With r²SCAN+rVV10, we obtain for the strontium chloride (110)/barium trisulfide (001) interface a work of separation (WoS) of 0.299 J/m^2, a shortest interfacial contact distance of 2.95 angstrom and an interface dipole potential of -0.0388 eV.

With r²SCAN+rVV10, we obtain for the titanium diselenide (0001)/trinickel phosphide (110) interface a work of separation (WoS) of 1.06 J/m^2, a shortest interfacial contact distance of 2.31 angstrom and a junction contact potential of 0.69 eV.

With r²SCAN+rVV10, we obtain for Fm-3m Ag(110) on F-43m ZnSe(110) (remark: this method failed a lab check: work of separation) a work of separation (WoS) of 0.83 J/m^2.

With r²SCAN+rVV10, we obtain for the yttrium monoselenide (100)/gallium antimonide (110) interface, fit 2 (remark: this method failed a lab check: work of separation) a work of separation (WoS) of 0.960 J/m^2.

With r²SCAN+rVV10, we obtain for NiAl(110) on La2O3(0001) (A-type sesquioxide structure) (remark: this method failed a lab check: a work of adhesion's change between two substrates) an interfacial cleavage energy of 1.05 J/m^2, a work of adhesion (limited to the metal's work of cohesion) of 1.05 J/m^2 and a Young contact angle θ_Y of 118 deg.

Calculations on I-42d AgInTe2(110) on P-4m2 InGaSb2(100) [zincblende (110)] with r²SCAN+rVV10 yield a work of separation (WoS) of 0.947 J/m^2, a shortest interfacial contact distance of 2.68 angstrom and an interface dipole potential of 0.233 eV.

Calculations on F-43m BP(110) on R-3m AgScO2(01-12), fit 4 with r²SCAN+rVV10 yield a work of separation (WoS) of 1.60 J/m^2, a shortest interfacial contact distance of 1.42 angstrom and an interface dipole potential of 1.58 eV.

With r²SCAN+rVV10, we obtain for Sb(0001) on K-ended KMgF3(001) (cubic perovskite structure) (remark: this method failed a lab check: a work of adhesion's change between two substrates) an interfacial cleavage energy of 0.16 J/m^2, a work of adhesion (limited to the metal's work of cohesion) of 0.16 J/m^2 and a Young contact angle θ_Y of 118 deg.

With r²SCAN+rVV10, we obtain for the iridium(111)/monoclinic molybdenum dioxide (010) interface a work of separation (WoS) of 2.46 J/m^2, a shortest interfacial contact distance of 2.00 angstrom and a junction contact potential of -0.573 eV.

Calculations on the strontium tungstate (001)/antimony trisulfide (100) interface with r²SCAN+rVV10 yield a work of separation (WoS) of 0.268 J/m^2, a shortest interfacial contact distance of 2.75 angstrom and an interface dipole potential of 0.0641 eV.

With r²SCAN+rVV10, we obtain for the Ta5N6(0001)/strontium metaantimonate (11-20) interface, fit 3 (remark: this method failed a lab check: work of separation) a work of separation (WoS) of 3.84 J/m^2.

With r²SCAN+rVV10, we obtain for Pbam Ti9Se2(010) on Fm-3m Cu(111), fit 3 a work of separation (WoS) of 2.36 J/m^2, a shortest interfacial contact distance of 2.39 angstrom and a junction contact potential of -0.911 eV.

Calculations on the scandium vanadate (101)/cubic zinc sulfide (110) interface with r²SCAN+rVV10 yield a work of separation (WoS) of 0.62 J/m^2, a shortest interfacial contact distance of 2.08 angstrom and an interface dipole potential of -0.94 eV.

With r²SCAN+rVV10, we obtain for the cuprous oxide (111)/6H silicon carbide (0001)A interface, fit 2 a work of separation (WoS) of 3.26 J/m^2, a shortest interfacial contact distance of 1.72 angstrom and an interface dipole potential of 0.992 eV.

With r²SCAN+rVV10, we obtain for I4/m Nb4N5(100) on Pmmn Cu3Ge(001) a work of separation (WoS) of 1.78 J/m^2, a shortest interfacial contact distance of 1.96 angstrom and a junction contact potential of -1.37 eV.

Calculations on P-3m1 Li2CeN2(0001) on P-3m1 Ge2Sb2Te5(0001) with r²SCAN+rVV10 yield a work of separation (WoS) of 0.420 J/m^2, a shortest interfacial contact distance of 2.72 angstrom and an interface dipole potential of -1.33 eV.